Computed values

crystal, functional, cell volume V (Z = 2) [Å³]
honeycomb layered Na3BiNi2O6, r2SCAN meta-GGA, 270.0